First-principles data

WO3 (R3c); r²SCAN; unit cell volume (hexagonal axes, Z = 6): 323.8 Å³
Al2PAs (P3m1); GGA-PBEsol; unit cell volume (12 atoms): 259.9 Å³
Zr3Sn (Fm-3m); GGA-PBEsol; unit cell volume: 341.7 Å³; number of formula units Z: 4; volume per atom: 21.36 Å³
PdPt5 (C2/m); r²SCAN; unit cell volume: 182.4 Å³; number of formula units Z: 2